First-principles data

When ZnCu2O3 in Cmmm is calculated with DFT-PBEsol, the unit-cell volume is 122.9 Å³ and the number of formula units Z is 2.
We ran PET-OMat-S (machine-learned potential) on Cd2TeS in P-4m2 and found that its cell volume is 123.9 Å³, its number of formula units Z is 1 and its volume per atom is 30.98 Å³.
When SnTi3O8 in P3m1 is calculated with SevenNet-l3i5 (machine-learned potential), the cell volume V (Z = 1) is 311.1 Å³ and the volume per atom is 25.93 Å³.
When monoclinic Li2CO3 is calculated with MACE-MPA-0 (a learned potential that was trained on PBE), at its own relaxed structure and not DFT's, the cell volume V (Z = 4) is 243.8 Å³ and the volume per atom is 10.16 Å³.
We ran PET-MAD-S 1.6 (machine-learned potential) on In4AlGa3N7P in Pm and found that its unit cell volume (Z = 1) is 226.6 Å³.
We ran r²SCAN+rVV10 on AlS in R-3m and found that its volume of the unit cell (hexagonal axes, 12 atoms) is 261.9 Å³.
When Si3Ge in P-4m2 is calculated with MACE-MPA-0 (machine-learned potential), the unit-cell volume is 84.27 Å³ and the number of formula units Z is 1.
We ran PET-OMat-S+D3(BJ) (machine-learned potential) on KRbNa2Se2 in P4mm and found that its unit cell volume is 174.4 Å³ and its number of formula units Z is 1.
We ran DFT-PBEsol on Hf2W3 in R-3m and found that its cell volume V (hexagonal axes) is 259.0 Å³, its number of atoms in the cell is 15 and its volume per atom is 17.27 Å³.
We ran DFT-PBE on YB2C2 in P4/mbm and found that its volume of the conventional unit cell (10 atoms) is 102.4 Å³.
When SrCa2MoN4 in Pmn21 is calculated with vdW-DF-cx, the cell volume is 272.8 Å³ and the number of atoms in the cell is 16.
We ran GFN1-xTB (tight binding) on Sn4Si3 in R3m and found that its volume of the conventional unit cell (hexagonal axes) is 1193 Å³ and its number of formula units Z is 6.
When Ag2Au5Al3 in C2/c is calculated with DFT (r2SCAN), the cell volume V is 674.0 Å³, the number of formula units Z is 4 and the volume per atom is 16.85 Å³.
When YVCu2Si4 in P4mm is calculated with optB88-vdW, the volume of the unit cell is 124.5 Å³, the number of formula units Z is 1 and the volume per atom is 15.56 Å³.
We ran r²SCAN+U on Cu2Co3O5 in R3m and found that its unit cell volume (hexagonal axes, 30 atoms) is 306.9 Å³ and its volume per atom is 10.23 Å³.
We ran DFT (r2SCAN) on Na6Cd2S5 in Imm2 and found that its unit cell volume is 648.2 Å³ and its number of formula units Z is 2.
When TiNb2MoN4 in Pmm2 is calculated with rVV10, the cell volume V is 85.12 Å³, the number of formula units Z is 1 and the volume per atom is 10.64 Å³.
When BaMgS2 in P21/c is calculated with r²SCAN+rVV10, the volume of the unit cell is 405.4 Å³, the number of atoms in the cell is 16 and the volume per atom is 25.34 Å³.
When La4Co3NiO10 in P-1 is calculated with hybrid DFT (HSE06), the unit-cell volume is 232.3 Å³ and the number of atoms in the cell is 18.
When HfFeIrZn in F-43m is calculated with r²SCAN+rVV10, the conventional cell volume is 238.4 Å³ and the number of atoms in the cell is 16.
When ZnAl2SnP4 in I-42m is calculated with DFT-PBEsol, the cell volume V is 341.2 Å³, the number of atoms in the cell is 16 and the volume per atom is 21.32 Å³.
We ran DFT (r2SCAN) on CsZnPdF5 in Imma and found that its unit cell volume is 523.2 Å³ and its number of formula units Z is 4.
We ran DFT (r2SCAN) on In5GaSb5As in Cm and found that its unit-cell volume (24 atoms) is 792.0 Å³ and its volume per atom is 33.00 Å³.
We ran N12 on Ag2HgO4 in I41/a and found that its unit-cell volume (Z = 4) is 359.6 Å³ and its volume per atom is 12.84 Å³.